Simulation summary

crystal  symmetry  case  method  remark  calculated band-gap energy [eV]
Al₃BC  P6₃/mmc, hexagonal  -  GW (G0W0@r2SCAN)  -  1.08
Hf₄RuRh  P4/mmm, tetragonal  -  DFT (LDA)  -  0.00
Cr₂Pd₅Pt  I4/mmm, tetragonal  -  DFT-r2SCAN  not the ground state  0.00
Al₆C₃N₂  R3̄m, rhombohedral  -  DD-RSH-CAM  -  2.78
In₂NbCl₆  P2₁/c, monoclinic  -  DFT-HSE06  -  1.48
Cu2CdSnTe3Se  Cm  -  DFT-HSE06  -  0.65
BiScHf₂O₈  P2, monoclinic  -  DFT-r2SCAN  -  2.32
Pb₂CdTeO₆  C2/c, monoclinic  -  DFT-r2SCAN  -  2.47
Nb₆MnGa₂  P6̄2m, hexagonal  -  DFT-r2SCAN  -  0.00
AgMnInTe₃  P1, triclinic  +1.5% biaxial strain in the (100) plane  WC  -  0.39
MoCl₆  P3̄1m, trigonal  at 2 GPa  DFT (LDA)  -  0.83
LiNp5S8  P1  -  DFT-HSE06  -  1.70
BaPtSn  C2/m, monoclinic  -  DFT-r2SCAN  -  0.00
RbVWO₆  P312, trigonal  -  DFT-HSE06  -  3.11
RbK₂LaCl₆  R3, rhombohedral  -  M05  -  7.22
BaFeSO6  P312  -  r2SCAN+SOC  -  0.93
BaRu₂O₆  P3̄1m, trigonal  -  DFT-HSE06  -  2.19
SiSbH  R3m, rhombohedral  -  HSE06+D3(BJ)  -  2.01
V8Pt  -  (101) film, about 11 Å thick ({310} on the underlying cubic axes)  DFT-PBEsol  -  0.00
tetraiodogermane  P2₁/c, monoclinic  -  r2SCAN+rVV10  -  2.01
Ti₂At₃Cl₃  P6̄2m, hexagonal  -  DFT-HSE06  -  2.22
Nb₄Co₃Ir  I4/mmm, tetragonal  -4.5% uniaxial strain along [110], other dimensions held  DFT-HSE06  -  0.00
AuAlS₂  C2/c, monoclinic  -  DFT-HSE06  -  1.52
Mn5Ti(PO4)6  P1  -  DFT-HSE06  -  1.92